First-principles data

fluorite-type SrCl₂ (Fm3̄m, #225)
functional: GGA-PBEsol
unit cell volume (12 atoms): 328.8 Å³

Hf₅ZrC₂P₂ (Amm2, #38)
functional: r²SCAN
volume of the unit cell: 319.8 Å³
number of formula units Z: 2

Mo2S3Se (P3m1)
functional: GFN1-xTB (tight binding)
remark: doubtful: it relaxed to a cell whose proportions differ from the given one's by over 8%
volume of the unit cell (6 atoms): 110.7 Å³

CsAlTe₂ (C2/c, #15)
functional: HSE06
volume of the unit cell (16 atoms): 686.3 Å³